Computed values

| formula | space group | functional | result |
|---|---|---|---|
| SrSiH6 | R-3m | rev-vdW-DF2 | unit cell volume (hexagonal axes, 24 atoms) 232.1 Å³ |
| GaAl₃N₂Sb₂ | Cmm2, No. 35 | MACE-MPA-0 (machine-learned potential) | unit cell volume 303.9 Å³; number of atoms in the cell 16 |